First-principles data

[r2SCAN] AlMnV (P4/nmm, tetragonal): EFG Vzz (V) = 1.97 ×10²¹ V/m², V quadrupolar asymmetry parameter ηQ = 0.00, abs(CQ) for V = 2.48 MHz, maximum vanadium nuclear quadrupole resonance (NQR) frequency = 0.531 MHz, EFG Vzz (Mn) = -0.41 ×10²¹ V/m², Mn quadrupolar asymmetry parameter ηQ = 0.00